monoclinic CdGe₂Se₆Sn₃ in C2/m, no. 12 by hybrid DFT (HSE06) → computed VBM–CBM gap 0.00 eV
YSnGe in Cmcm by DFT (r2SCAN) → ε2^inter(0.5 eV) 56, ε2^inter(0.75 eV) 35, ε2^inter(1 eV) 23, ε2^inter(1.25 eV) 22, ε2^inter(1.5 eV) 19, ε2^inter(2 eV) 16
tetragonal Ga₂₀Mo₄Te in I4/m, no. 87 by DFT (r2SCAN) → principal component of the electric field gradient at the molybdenum site 3.62 ×10²¹ V/m², Mo-site field-gradient asymmetry parameter 0.62, absolute value of eQV_zz/h at the molybdenum nucleus 1.92 MHz, position of the highest-frequency peak in the molybdenum NQR spectrum 0.542 MHz, principal component of the electric field gradient at the tellurium site -10.4 ×10²¹ V/m², Te-site field-gradient asymmetry parameter 0.00
monoclinic Cr₃CuO₈ in C2/m, no. 12 by r²SCAN+U and PBEsol+U → ε∞ 10.9, ionic part of the relative permittivity 5.85, refractive index (RI) 3.30, optical anisotropy Δn 0.909, sub-bandgap reflectance 0.286, electronic contribution to the polarizability 25.8 Å³ per formula unit
monoclinic O₈P₂SnTi in P2₁/m, no. 11 by DFT (r2SCAN) → E_above_hull 73 meV/atom, energy of cohesion 5.55 eV/atom, crystal density 3.67 g/cm³, ΔEf with SOC -2.428 eV/atom
monoclinic HoKO₁₂P₄(110) in C2/c, no. 15, O-terminated, with Ho beneath by DFT (r2SCAN) → outward displacement of the outermost O atoms relative to the slab centre 0.11 angstrom
tetragonal CoIn₂ in P4/mmm, no. 123, nonmagnetic calculation by DFT (r2SCAN) → formation enthalpy 0.05 eV/atom
monoclinic AgSScSe in Cm, no. 8, -2% isotropic strain within the (010) plane by MACE-MPA-0 (machine-learned potential) → strain energy per atom 5.213 meV/atom, direction-averaged in-plane stress σip (positive for tension) -2.022 GPa
V3Co in Pm-3n by DFT (r2SCAN) → average linear CTE at 100 K 3.2 ppm/K, average linear CTE at 200 K 5.9 ppm/K, average linear CTE at 300 K 6.7 ppm/K, average linear CTE at 400 K 7.1 ppm/K, average linear CTE at 500 K 7.3 ppm/K, average linear CTE at 700 K 7.5 ppm/K
monoclinic Au₂Mn in C2/m, no. 12 by HISS → electronic density of states near the Fermi level (within about 0.4 eV) 0.295 states/eV per atom, spin polarisation near the Fermi level -18.52 %, maximum spin magnetic moment on a single atom 4.527 μB [measured: Au2Mn (tetragonal, I4/mmm): ordered moment = 3.04 μB (for Mn, 290 K)]
rhombohedral CaSSeY in R3m, no. 160 by MACE-MPA-0 (machine-learned potential) → lowest zone-center optical phonon frequency (negative if imaginary) 130.4 cm-1
CdZrN2 in I41/amd by PET-OMat-S (machine-learned potential) → elastic tensor component C44 90.09 GPa, Hill-averaged Poisson ratio 0.304, polycrystalline longitudinal sound velocity 6.093 km s⁻¹, transverse wave speed cT in a polycrystalline solid 3.235 km s⁻¹, elastic-constant Debye temperature TD 456.0 K
melt-quenched amorphous ZnSnO₃, C substituting for O (CO), site-to-site average by hybrid DFT (HSE06) (remark: this method missed its lab check; a learned potential made the glass) → vertical level position in the gap measured from EV, charge change 0 to +1 0.79 eV, vertical transition level (0 → +1), depth below the conduction band minimum 1.72 eV, vertical level position in the gap measured from EV, charge change -2 to -1 1.42 eV, vertical transition level (-2 → -1), depth below the conduction band minimum 1.08 eV
LuCu3Fe4O12 in Im-3 by r²SCAN+SOC → Fe orbital moment for magnetization along the a axis 0.014 μB
monoclinic AuCTi₃ in P2₁/m, no. 11 by DFT (r2SCAN) → Drude plasma energy ħΩ_p 2.59 eV, √⟨v_F²⟩ 2.47 ×10⁵ m/s, interconnect figure of merit ρλ 19.9 ×10⁻¹⁶ Ω m², smallest principal plasma frequency 1.82 eV, largest intraband plasma frequency 3.32 eV, resistivity scaling figure of merit ρλ for the best axis 12.7 ×10⁻¹⁶ Ω m²
tetragonal Cd₅OS₄(100) in I4̄m2, no. 119, 4.1 Å thick film by hybrid DFT (HSE06) (remark: doubtful: the cells may differ in a second way, such as a distortion that only some of them made, so their differences needn't come from the stated change) → computed minimum direct band gap 2.478 eV
rhombohedral AcGa₂O₆Sc in R3̄, no. 148 by DFT (r2SCAN) → E_above_hull 98 meV/atom, energy of cohesion 5.90 eV/atom, crystal density 6.01 g/cm³, ΔEf with SOC -2.868 eV/atom
rhombohedral AlN₇Sc₆ in R3̄m, no. 166, Ge substituting for N (GeN) (site 1 of 4), doped with 14.3% germanium by DFT (r2SCAN) → length of lattice vector a 3.158 angstrom, unit-cell edge length c 58.41 angstrom, mean dopant–neighbour distance over the 6 closest atoms 2.846 angstrom, ΔV_atom/V_atom 9.874 %
orthorhombic Hf₅MgZn₆ in Immm, no. 71 by DFT (r2SCAN) → density of states at the Fermi energy including spin-orbit interaction 0.52 per eV per atom, atomization energy per atom with SOC 3.59 eV/atom
melt-quenched amorphous Al₂HfO₅, missing O atom (VO), site-to-site average by hybrid DFT (HSE06) (remark: this method failed its lab check; a learned potential made the glass) → (-2/-1) defect level above the top of the valence band 5.30 eV, (-2/-1) defect level below the bottom of the conduction band 0.43 eV, (0/+2) defect level above the top of the valence band 4.26 eV, (0/+2) defect level below the bottom of the conduction band 1.47 eV, (-2/0) defect level above the top of the valence band 5.23 eV, (-2/0) defect level below the bottom of the conduction band 0.50 eV
orthorhombic Ir₄Sc₃Si₄ in Immm, no. 71 by DFT (r2SCAN) → bulk modulus K 195 GPa
SrLaMnWO6 in I-4 by r²SCAN+U (remark: has imaginary modes) → most negative phonon frequency -115 cm-1, highest lattice vibrational frequency 809 cm-1
MgGa2SeS2Te in P1 by SOGGA11-X → computed VBM–CBM gap 4.57 eV
tetragonal N₃Sc₄ in I4/mmm, no. 139 by DFT (PBEsol) → average volume per atom 12.8 Å3/atom